Task: estimate the PET-OMAD-S+D3(BJ) (machine-learned potential) result for rhombohedral BiGaSe3 (R3m, No. 160).
Answer: unit cell volume (hexagonal axes, Z = 3) 344.0 Å³

Q: What does DFT (r2SCAN) give for monoclinic V3H2 (C2/m, No. 12)?
A: The volume of the unit cell (Z = 2) is 87.30 Å³.

Task: estimate the SevenNet-0 (machine-learned potential) result for BaBe2PAs (I4mm) (remark: doubtful: it relaxed to a cell whose proportions differ from the given one's by over 8%).
Answer: conventional cell volume (Z = 2) 188.2 Å³

Task: estimate the MACE-MPA-0 (machine-learned potential) result for GaAl6As6Sb (R3m).
Answer: unit-cell volume (hexagonal axes, Z = 3) 1016 Å³

Q: What does DFT (r2SCAN) give for tetragonal NaLiInGaS4 (I-4, No. 82)?
A: The conventional cell volume is 376.5 Å³ and the number of atoms in the cell is 16.

Task: estimate the DFT (r2SCAN) result for orthorhombic Pd3Al2 (Pnma, No. 62).
Answer: unit-cell volume 285.8 Å³ and number of formula units Z 4

Task: estimate the hybrid DFT (HSE06) result for KHF2 (Pnnm).
Answer: unit cell volume (8 atoms) 132.8 Å³

Q: What does BEEF-vdW give for full-Heusler HfNi2Sn?
A: The unit cell volume (Z = 4) is 249.9 Å³.

Q: What does DFT (r2SCAN) give for orthorhombic RbRuIO6 (Imma, No. 74)?
A: The cell volume is 518.8 Å³ and the number of formula units Z is 4.

Q: What does SevenNet-0 (machine-learned potential) give for monoclinic SrZrC4 (C2/m, No. 12)?
A: The volume of the conventional unit cell is 171.2 Å³, the number of formula units Z is 2 and the volume per atom is 14.26 Å³.

Task: estimate the MACE-MPA-0 (machine-learned potential) result for orthorhombic Sc2Pd8Zn2In3Ga (Immm, No. 71) (remark: doubtful: it relaxed to a cell whose proportions differ from the given one's by over 8%).
Answer: unit cell volume (32 atoms) 533.2 Å³

Task: estimate the DFT-PBEsol result for monoclinic Ga2ScAl3N4P2 (Cm, No. 8).
Answer: unit-cell volume (24 atoms) 342.9 Å³ and volume per atom 14.29 Å³

Task: estimate the hybrid DFT (HSE06) result for monoclinic CdZn3Se2STe (Cm, No. 8).
Answer: volume of the conventional unit cell (16 atoms) 402.1 Å³

Task: estimate the DFT (r2SCAN) result for Ta2W5Ni2 (I4/mmm).
Answer: cell volume V (Z = 2) 272.9 Å³ and volume per atom 15.16 Å³

Q: What does DFT (r2SCAN) give for monoclinic HfTa2B7 (P2/m, No. 10)?
A: The volume of the unit cell (Z = 2) is 192.2 Å³ and the volume per atom is 9.610 Å³.

Task: estimate the DFT (r2SCAN) result for cubic MgTi3C (Pm-3m, No. 221).
Answer: cell volume 76.76 Å³ and number of atoms in the cell 5

Task: estimate the DFT (r2SCAN) result for hexagonal TiMoN2 (P6_3/mmc, No. 194).
Answer: unit cell volume 78.43 Å³ and number of atoms in the cell 8

Task: estimate the DFT-PBEsol result for tetragonal HfIr4Al3 (P4/mmm, No. 123).
Answer: cell volume V (Z = 1) 115.1 Å³

Task: estimate the DFT (r2SCAN) result for tetragonal HfCoPt2 (P4/mmm, No. 123).
Answer: unit cell volume 60.27 Å³ and number of atoms in the cell 4

Q: What does DFT (r2SCAN) give for NaAg3O2 (Ibam)?
A: The cell volume V (Z = 4) is 380.4 Å³.

Task: estimate the DFT (r2SCAN) result for orthorhombic Ta3Nb5Pt2 (Amm2, No. 38).
Answer: unit-cell volume 348.2 Å³ and number of formula units Z 2

Task: estimate the DFT-PBEsol result for tetragonal WZnAl2 (I-4m2, No. 119).
Answer: cell volume (8 atoms) 115.4 Å³

Task: estimate the DFT (r2SCAN) result for rhombohedral SmGeO (R-3m, No. 166).
Answer: unit cell volume (hexagonal axes, Z = 6) 339.7 Å³

Q: What does SevenNet-0 (machine-learned potential) give for orthorhombic Sr2Y2AgAuSe2Te4 (Amm2, No. 38)?
A: The unit-cell volume is 700.5 Å³ and the number of atoms in the cell is 24.